Computed values

compound & space group & functional & remark & result \\
\hline
GaAs & C2/m & PBEsol & - & volume of the unit cell 183.7 Å³; number of atoms in the cell 8 \\
dihafnium nitride & P42/mnm & r2SCAN & - & unit cell volume (Z = 2) 91.98 Å³ \\
RbSrCl3 & P4/mbm & PBEsol & - & unit cell volume (Z = 2) 328.3 Å³ \\
BAlIn2N3P & Amm2 & AM05 & - & volume of the unit cell 214.9 Å³; number of atoms in the cell 16 \\
ScIn2P2Bi & P-6m2 & LDA & - & volume of the unit cell (Z = 1) 170.5 Å³; volume per atom 28.41 Å³ \\
InTeI & P21/c & PET-OMAD-S+D3(BJ) (machine-learned potential) & doubtful: it relaxed to a cell whose proportions differ from the given one's by over 8% & conventional cell volume (12 atoms) 411.6 Å³ \\
TaFe & Cmmm & PBEsol & - & cell volume 56.85 Å³; number of formula units Z 2; volume per atom 14.21 Å³ \\
B2NAs & P3m1 & revPBE & - & unit cell volume 40.16 Å³; number of formula units Z 1; volume per atom 10.04 Å³ \\
YRhAu2 & P4/mmm & PBEsol & - & cell volume 70.33 Å³; number of atoms in the cell 4; volume per atom 17.58 Å³ \\
In4Ga2P3As3 & Cm & PBEsol & - & cell volume V (24 atoms) 597.2 Å³ \\
marcasite-type ruthenium diantimonide & Pnnm & r2SCAN & - & unit cell volume (6 atoms) 129.2 Å³ \\
Sr3CaN2Br2 & R-3m & PBEsol & - & cell volume V (hexagonal axes, 48 atoms) 1087 Å³ \\
CuAuS4Cl2 & C2 & vdW-DF3-opt2 & - & unit cell volume 372.4 Å³; number of formula units Z 2 \\
Al4NP2As & Pmm2 & PET-OMAD-S (machine-learned potential) & - & cell volume 143.0 Å³; number of atoms in the cell 8; volume per atom 17.87 Å³ \\
LiMnAs & P4/nmm & r2SCAN & - & unit cell volume 104.4 Å³; number of formula units Z 2 \\
GaAsH2Br2 & C2221 & r2SCAN & - & unit cell volume (Z = 4) 617.0 Å³; volume per atom 25.71 Å³ \\
LuInAl2O6 & R3 & r2SCAN & - & volume of the conventional unit cell (hexagonal axes) 304.3 Å³; number of formula units Z 3 \\
NaFeF3 & Pnma & r2SCAN+U & - & unit-cell volume 242.4 Å³; number of formula units Z 4 \\
MgTlInSnS4 & I222 & r2SCAN+rVV10 & - & cell volume 394.9 Å³; number of atoms in the cell 16 \\
HfPtSe2Te2 & C2/m & rVV10 & - & unit cell volume 314.2 Å³; number of formula units Z 2; volume per atom 26.18 Å³ \\
CsGeBr2Cl & Cmc21 & r2SCAN+rVV10 & - & unit cell volume 682.6 Å³; number of atoms in the cell 20 \\
Ca2Ag & Pnma & r2SCAN & - & unit cell volume 397.9 Å³; number of formula units Z 4 \\
MnPt5Fe2 & I4/mmm & HSEsol & not the ground state & volume of the unit cell 231.0 Å³; number of atoms in the cell 16 \\
BaCa4Bi2O2 & Pmm2 & PBEsol & - & cell volume 231.4 Å³; number of formula units Z 1 \\
AgSn2As3 & Cc & r2SCAN+rVV10 & - & cell volume V (24 atoms) 658.3 Å³; volume per atom 27.43 Å³ \\
1T-tin diselenide & - & PBE+D3 & - & unit cell volume (Z = 1) 80.67 Å³ \\
ordered WSe0.5Te1.5 & Pm & PBE+D3(BJ) & - & unit cell volume 285.4 Å³; number of atoms in the cell 12 \\
HgPbSe2 & P3m1 & PBEsol & - & unit cell volume 133.5 Å³; number of formula units Z 1; volume per atom 33.38 Å³ \\
BaHfP2O8 & P-3m1 & SOGGA11 & - & unit-cell volume (Z = 1) 201.7 Å³; volume per atom 16.81 Å³ \\
AuAgZn2 & Fm-3m & SevenNet-l3i5 (machine-learned potential) & - & volume of the unit cell 258.9 Å³; number of formula units Z 4; volume per atom 16.18 Å³ \\
γ-GeTe & Pnma & CHGNet 0.3.0 (machine-learned potential) & - & unit cell volume (Z = 4) 218.1 Å³; volume per atom 27.26 Å³ \\
RuIn3 & P42/mnm & PBEsol & - & volume of the unit cell (16 atoms) 350.6 Å³ \\